First-principles data

- InTlI2 (Amm2): r2SCAN+rVV10 energy above the hull (EAH) 0.0 meV atom⁻¹, crystal binding energy relative to isolated atoms 2.60 eV/atom, mass density 6.38 g/cm³, ΔE_f with SOC -0.572 eV/atom
- NpSr2O5 (C2/c): r2SCAN energy above the hull (EAH) 0.0 meV atom⁻¹, crystal binding energy relative to isolated atoms 6.05 eV/atom, mass density 6.37 g/cm³, ΔE_f with SOC -3.319 eV/atom
- CaTlNaCl4 (Imma): r2SCAN+rVV10 energy above the hull (EAH) 65 meV atom⁻¹, crystal binding energy relative to isolated atoms 3.68 eV/atom, mass density 3.35 g/cm³, ΔE_f with SOC -2.088 eV/atom
- LiPaVO5 (C2/c): r2SCAN energy above the hull (EAH) 118 meV atom⁻¹, crystal binding energy relative to isolated atoms 6.39 eV/atom, mass density 5.07 g/cm³, ΔE_f with SOC -3.052 eV/atom